DFT results

Compound	Symmetry	Method	Density of states within about 0.2 eV of the Fermi energy [states/eV per atom]
C$_5$V$_4$W	P$\bar{6}$m2, no. 187	mBEEF	0.887